First-principles data

crystal	space group	theory	result
LaPtSi	I4_1md	r2SCAN+SOC	volume of the unit cell 265.8 Å³; number of formula units Z 4; volume per atom 22.15 Å³
GdYAl4	F-43m	PET-OMat-S (machine-learned potential)	unit cell volume (24 atoms) 492.1 Å³